Computed values

We ran r2SCAN on the strontium titanium oxide Sr<sub>2</sub>Ti<sub>3</sub>O<sub>8</sub> [No. 12] and found that its net magnetic moment is 0.00 μB/formula unit.
When LaCoInO5 [P21/c] is calculated with r2SCAN+U, the total spin moment is 0.00 μB/formula unit.
When Ag2Ru2O7 [C2/m] is calculated with r2SCAN, the magnetic moment per formula unit is 0.00 μB.
We ran HSE06 on the manganese platinum antimonide MnPt<sub>2</sub>Sb [No. 139] (remark: another spin order may be lower) and found that its net magnetic moment is 3.99 μB per formula unit.
When Ba3Fe2PbO9 [P-3m1] is calculated with LDA (remark: not the ground state), the magnetic moment is 7.12 μB/formula unit.
When NaBa2ScO2(O2)2 [C2] is calculated with r2SCAN, the magnetic moment is 0.00 μB per formula unit.
When Au2RhIn [P4/mmm] is calculated with r2SCAN, the net moment is 0.00 μB/formula unit.
When the titanium niobium oxide TiNbO<sub>4</sub> [No. 119] is calculated with r2SCAN, the magnetic moment is 0.77 μB per formula unit.
When the barium rhodium vanadium oxide Ba<sub>3</sub>RhVO<sub>7</sub> [No. 107] is calculated with r2SCAN, the total spin moment is 0.39 μB/formula unit.
We ran r2SCANh on the copper gallium tantalum nitride CuGa<sub>14</sub>TaN<sub>16</sub> [No. 25] and found that its total magnetic moment is 0.00 μB per formula unit.
We ran r2SCAN on the lead niobium telluride PbNb<sub>6</sub>Te<sub>8</sub> [No. 147] and found that its net moment per formula unit is 0.00 μB.
When Ge<sub>4</sub>Mo<sub>3</sub>N<sub>9</sub> [No. 187] is calculated with r2SCAN, the net magnetic moment is 0.00 μB per formula unit.
When HfCaBa<sub>2</sub>H<sub>2</sub>O<sub>4</sub> [No. 127] is calculated with r2SCAN, the magnetic moment is 0.00 μB/formula unit.
We ran r2SCAN+U on the lithium uranium chloride LiUCl<sub>4</sub> [No. 88] and found that its total magnetic moment is 3.0 μB/formula unit.
When Ti<sub>2</sub>NbCo<sub>3</sub> intermetallic [No. 38] is calculated with r2SCAN (remark: another spin order may be lower), the total spin moment per formula unit is 4.21 μB.
When the manganese nickel phosphide MnNiP<sub>2</sub> [No. 26] is calculated with r2SCAN+rVV10, the magnetic moment is 0.00 μB/formula unit.
When Rb3Zn2As3 [Amm2] is calculated with r2SCAN, the magnetic moment is 0.00 μB/formula unit.
When the cesium silver chloride Cs<sub>2</sub>AgCl<sub>4</sub> [No. 65] is calculated with HSEsol, the total spin moment is 0.00 μB/formula unit.
We ran PBEsol on Ni<sub>7</sub>Ag intermetallic [No. 42] (remark: another spin order may be lower) and found that its net magnetic moment is 3.96 μB per formula unit.
When Nb3WTe6Se2 [Imm2] is calculated with vdW-DF3-opt2, the total magnetic moment is 0.00 μB per formula unit.
When the cesium manganese selenide Cs<sub>3</sub>Mn<sub>2</sub>Se<sub>4</sub> [No. 63] is calculated with r2SCAN+rVV10, the magnetic moment is 0.00 μB per formula unit.
When Hf<sub>2</sub>PtCu intermetallic [No. 11] is calculated with r2SCAN, the total spin moment per formula unit is 0.00 μB.
When the platinum germanide Pt<sub>5</sub>Ge [No. 65] is calculated with r2SCAN, the magnetic moment is 0.00 μB/formula unit.
When the copper ruthenium fluoride CuRuF<sub>5</sub> [No. 44] is calculated with r2SCAN, the net moment is 2.00 μB/formula unit.